Crystal & Space group & Case & Theory & Surface energy [J/m²] \\
\hline
Y$_4$C$_5$ & Pbam, No. 55 & (110)-oriented surface & r2SCAN & 1.15 \\